{"formula": "monoclinic Mn₃Ti₅Ge₄", "sg": "C2/m", "xc": "DFT-LDA", "remark": "doubtful: it includes the strain energy of another functional's geometry", "ΔH_mix relative to Mn₂Ge (I4/mmm) and Ti₂Ge (I4/mmm) [meV atom⁻¹]": -124.2}